r2SCAN+U gives K2NiF4-type SrLaCoO₄ (space group I4mm) a rms displacement at 298 K (O, c) of 0.079 Å and a rms displacement at 298 K (O, perpendicular to c) of 0.080 Å.